Calculated properties

Sr6Sb2AsP (space group P21/c) by r²SCAN + SOC → valence-band spin splitting 0.00 meV, valence-band spin-splitting constant 0.00 eV Å, spin splitting of the conduction band 0.00 meV, spin-splitting parameter α of the conduction band 0.00 eV Å
Ca2AcBiO6 (space group #146) by r²SCAN + SOC → valence-band spin splitting 120 meV, spin splitting of the conduction band 3 meV, spin-splitting parameter α of the conduction band 0.14 eV Å
RbK2LiCl4 (space group #63) by r²SCAN + SOC → valence-band spin splitting 0.00 meV, valence-band spin-splitting constant 0.00 eV Å, spin splitting of the conduction band 0.00 meV, spin-splitting parameter α of the conduction band 0.00 eV Å
Rb2Li2HfO4 (space group #12) by r²SCAN + SOC → valence-band spin splitting 0.00 meV, valence-band spin-splitting constant 0.00 eV Å, spin splitting of the conduction band 0.00 meV, spin-splitting parameter α of the conduction band 0.00 eV Å
C8H6ClF3N2O4 (space group #2) by r²SCAN + SOC → valence-band spin splitting 0.00 meV, valence-band spin-splitting constant 0.00 eV Å, spin splitting of the conduction band 0.00 meV, spin-splitting parameter α of the conduction band 0.00 eV Å
ordered ZnTe0.8Se0.2 (space group #156) by r²SCAN + SOC → valence-band spin splitting 0.00 meV, spin splitting of the conduction band 0.00 meV, spin-splitting parameter α of the conduction band 0.08 eV Å
C2H2Cl2N2PbS2 (space group P212121) by r²SCAN + SOC → valence-band spin splitting 6 meV, valence-band spin-splitting constant 0.18 eV Å, spin splitting of the conduction band 150 meV, spin-splitting parameter α of the conduction band 0.62 eV Å
MoTeSe (space group #160) by r²SCAN + SOC → valence-band spin splitting 0.00 meV, spin splitting of the conduction band 28 meV
RbLi2H3 (space group #139) by r²SCAN + SOC → valence-band spin splitting 0.00 meV, valence-band spin-splitting constant 0.00 eV Å, spin splitting of the conduction band 0.00 meV, spin-splitting parameter α of the conduction band 0.00 eV Å
Ra4CaCu2O6(CO3) (space group #38) by r²SCAN + SOC → valence-band spin splitting 0.00 meV, spin splitting of the conduction band 0.00 meV
Cu2HgGeSeS3 (space group #8) by r²SCAN + SOC → valence-band spin splitting 5 meV, spin splitting of the conduction band 3 meV, spin-splitting parameter α of the conduction band 0.43 eV Å
CaMg2OsH8 (space group #164) by r²SCAN + SOC → valence-band spin splitting 0.00 meV, valence-band spin-splitting constant 0.00 eV Å, spin splitting of the conduction band 0.00 meV, spin-splitting parameter α of the conduction band 0.00 eV Å
BaAg2GeTeSe3 (space group #1) by r²SCAN + SOC → valence-band spin splitting 15 meV, valence-band spin-splitting constant 0.31 eV Å, spin splitting of the conduction band 13 meV, spin-splitting parameter α of the conduction band 0.33 eV Å
MgCd4S5 (space group R3m) by r²SCAN + SOC → valence-band spin splitting 0.00 meV, spin splitting of the conduction band 0.00 meV
Y3NCl6 (space group #2) by r²SCAN + SOC → valence-band spin splitting 0.00 meV, valence-band spin-splitting constant 0.00 eV Å, spin splitting of the conduction band 0.00 meV, spin-splitting parameter α of the conduction band 0.00 eV Å
Cs2HgIBr3 (space group P21/m) by r²SCAN + SOC → valence-band spin splitting 0.00 meV, valence-band spin-splitting constant 0.00 eV Å, spin splitting of the conduction band 0.00 meV, spin-splitting parameter α of the conduction band 0.00 eV Å
Cs2SnF4 (space group #63) by r²SCAN + SOC → valence-band spin splitting 0.00 meV, valence-band spin-splitting constant 0.00 eV Å, spin splitting of the conduction band 0.00 meV, spin-splitting parameter α of the conduction band 0.00 eV Å
Cs2PoOF4 (space group #63) by r²SCAN + SOC → valence-band spin splitting 0.00 meV, valence-band spin-splitting constant 0.00 eV Å, spin splitting of the conduction band 0.00 meV, spin-splitting parameter α of the conduction band 0.00 eV Å
Ca4SnS5 (space group #139) by r²SCAN + SOC → valence-band spin splitting 0.00 meV, valence-band spin-splitting constant 0.00 eV Å, spin splitting of the conduction band 0.00 meV, spin-splitting parameter α of the conduction band 0.00 eV Å
C15H16Cl4S2Sn (space group #15) by r²SCAN + SOC → valence-band spin splitting 0.00 meV, valence-band spin-splitting constant 0.00 eV Å, spin splitting of the conduction band 0.00 meV, spin-splitting parameter α of the conduction band 0.00 eV Å
Ba3As2 (space group I-42d) by r²SCAN + SOC → valence-band spin splitting 0.00 meV, spin splitting of the conduction band 0.00 meV
BaInAsO (space group #26) by r²SCAN + SOC → valence-band spin splitting 0.00 meV, valence-band spin-splitting constant 0.06 eV Å, spin splitting of the conduction band 0.00 meV, spin-splitting parameter α of the conduction band 0.20 eV Å
LiAgPb2Br6 (space group #146) by r²SCAN + SOC → valence-band spin splitting 19 meV, spin splitting of the conduction band 250 meV, spin-splitting parameter α of the conduction band 0.94 eV Å
C11H17NO9Zn (space group P1) by r²SCAN + SOC → valence-band spin splitting 0.00 meV, spin splitting of the conduction band 0.00 meV